{"compound": "Mg2Co3Ga", "space_group": "P63/mmc", "method": "r2SCAN", "mean Bader basin volume (Mg) [Å³]": 5.7, "mean Bader basin volume (Co) [Å³]": 17.9, "mean Bader basin volume (Ga) [Å³]": 17.9}
{"compound": "NaInS₂", "space_group": "#164", "method": "PET-MAD-S 1.6 (machine-learned potential)", "formation energy [eV/atom]": -1.1}